First-principles data

With SCAN, we obtain for rhombohedral SnSi4 in R-3m (with the lattice vectors of GeSi4) a density of states within about 0.2 eV of the Fermi level of 0.053 states/eV per atom.
With TM, we obtain for the (110) surface of Ca4Al2N in I41/amd (8.5 Å film) a density of states within about 0.2 eV of the Fermi level of 0.439 states/eV per atom.